Simulation summary

We ran r2SCAN on rhombohedral Sr<sub>2</sub>Pd<sub>3</sub>Sn (#166) and found that its magnitude of the Pd quadrupole coupling constant is 117 MHz, its Pd NQR frequency ν<sub>NQR</sub> (highest line) is 34.8 MHz, its V<sub>zz</sub> at the Sn nucleus is 3.64 ×10²¹ V/m² and its EFG asymmetry parameter η at the Sn site is 0.00.
We ran r2SCAN on hexagonal Ti<sub>2</sub>PdAuAl<sub>2</sub> (#187) and found that its magnitude of the Pd quadrupole coupling constant is 91.0 MHz and its Pd NQR frequency ν<sub>NQR</sub> (highest line) is 27.3 MHz.
When orthorhombic RbBaTaS<sub>4</sub> (#62) is calculated with r2SCAN+rVV10, the magnitude of the Ba quadrupole coupling constant is 42.1 MHz, the Ba NQR frequency ν<sub>NQR</sub> (highest line) is 24.0 MHz, the V<sub>zz</sub> at the Ta nucleus is -2.68 ×10²¹ V/m², the EFG asymmetry parameter η at the Ta site is 0.95, the magnitude of the Ta quadrupole coupling constant is 206 MHz and the Ta NQR frequency ν<sub>NQR</sub> (highest line) is 39.8 MHz.
We ran r2SCAN on La2Pt3Al4Ge (P-4m2) and found that its magnitude of the Ge quadrupole coupling constant is 69.5 MHz and its Ge NQR frequency ν<sub>NQR</sub> (highest line) is 11.6 MHz.
We ran r2SCAN on rhombohedral Cr<sub>2</sub>GeC (#166) and found that its magnitude of the Ge quadrupole coupling constant is 89.4 MHz, its Ge NQR frequency ν<sub>NQR</sub> (highest line) is 14.9 MHz, its V<sub>zz</sub> at the C nucleus is 0.11 ×10²¹ V/m² and its EFG asymmetry parameter η at the C site is 0.00.
We ran r2SCAN on hexagonal Ti<sub>3</sub>Ni<sub>2</sub>IrGa<sub>3</sub> (#189) and found that its magnitude of the Ni quadrupole coupling constant is 14.4 MHz, its Ni NQR frequency ν<sub>NQR</sub> (highest line) is 7.21 MHz, its V<sub>zz</sub> at the Ga nucleus is 7.16 ×10²¹ V/m², its EFG asymmetry parameter η at the Ga site is 0.27, its magnitude of the Ga quadrupole coupling constant is 29.6 MHz and its Ga NQR frequency ν<sub>NQR</sub> (highest line) is 15.0 MHz.
When monoclinic Nb<sub>2</sub>Mn<sub>3</sub>Ru (#12) is calculated with r2SCAN, the magnitude of the Ru quadrupole coupling constant is 12.7 MHz and the Ru NQR frequency ν<sub>NQR</sub> (highest line) is 3.78 MHz.
We ran r2SCAN on tetragonal La<sub>2</sub>MnAuC (#123) and found that its magnitude of the Mn quadrupole coupling constant is 155 MHz, its Mn NQR frequency ν<sub>NQR</sub> (highest line) is 46.6 MHz and its EFG asymmetry parameter η at the C site is 0.00.